Simulation summary

Ba7SrSi16 in Pm was studied in r2SCAN, where its m_e* equals 0.43 m_e.
Within r2SCAN+rVV10, K2BaCeBr8 in Pmmm is found to have a m_e* of 18.00 m_e.